| compound | space group | system | method | formation energy with Fermi level in mid gap [eV] |
|---|---|---|---|---|
| monoclinic Be2Ge2AsP3 | No. 5 | C at the P position, site 2b at 0 0.78 0.5, in the growth that favours it most | r2SCAN with HSE06 band edges | 1.78 |